DFT results

## ordered Ga0.5Al0.5N (No. 115)
DFT (r2SCAN) results
frequency of the lowest Γ-point optical mode (negative values denote imaginary frequencies): 160.1 cm⁻¹
isotropic average of the lattice thermal conductivity tensor at 300 K: 113.6 W/(m·K)
in-plane (⊥ c) lattice thermal conductivity at 300 K: 132.4 W/(m·K)
κ_ph ∥ c at 300 K: 76.14 W/(m·K)
average κ_L at 300 K (isotopically pure): 122.9 W/(m·K)

## β-CuCNS (R3m)
DFT (r2SCAN) results
frequency of the lowest Γ-point optical mode (negative values denote imaginary frequencies): 113.1 cm⁻¹
isotropic average of the lattice thermal conductivity tensor at 300 K: 3.188 W/(m·K)
in-plane (⊥ c) lattice thermal conductivity at 300 K: 2.442 W/(m·K)
κ_ph ∥ c at 300 K: 4.680 W/(m·K)
average κ_L at 300 K (isotopically pure): 3.197 W/(m·K)

## CaCl2-type PtO2, uniaxial [001] strain of -3%
DFT (r2SCAN) results
frequency of the lowest Γ-point optical mode (negative values denote imaginary frequencies): 176.7 cm⁻¹

## CuPS3 (No. 136), uniaxial [001] strain of +2.4%
r2SCAN+D4 results
frequency of the lowest Γ-point optical mode (negative values denote imaginary frequencies): 43.32 cm⁻¹
average ε_∞: 6.780
mean long-wavelength refractive index: 2.604

## ordered Ta0.5Nb2.5Fe (No. 139)
DFT (r2SCAN) results
frequency of the lowest Γ-point optical mode (negative values denote imaginary frequencies): 131.6 cm⁻¹

## Mo2SSe2Te (R3m)
MACE-MPA-0+D3(BJ) (machine-learned potential) results
frequency of the lowest Γ-point optical mode (negative values denote imaginary frequencies): 21.25 cm⁻¹

## Y2AsTe (No. 166), fixed Sc2AsTe cell
PET-MAD-S 1.6 (machine-learned potential) results
frequency of the lowest Γ-point optical mode (negative values denote imaginary frequencies): 153.6 cm⁻¹

## Pb2CdSnS4 (No. 160)
DFT (PBEsol) results
frequency of the lowest Γ-point optical mode (negative values denote imaginary frequencies): 44.01 cm⁻¹

## ordered BCl1.5I1.5 (No. 174), under 0.5 GPa
DFT-LDA results
frequency of the lowest Γ-point optical mode (negative values denote imaginary frequencies): 39.20 cm⁻¹

## LiVTe2 (P63/mmc), on the lattice of LiNbTe2
PET-OMat-S (machine-learned potential) results
frequency of the lowest Γ-point optical mode (negative values denote imaginary frequencies): 29.59 cm⁻¹

## AuSbO4 (No. 15)
DFT (PBEsol) results
frequency of the lowest Γ-point optical mode (negative values denote imaginary frequencies): 88.29 cm⁻¹
average ε_∞: 4.743
mean long-wavelength refractive index: 2.178

## Pt2Pd3 (I4/mmm), +0.5% biaxial strain in the (110) plane
DFT (r2SCAN) results
frequency of the lowest Γ-point optical mode (negative values denote imaginary frequencies): 61.14 cm⁻¹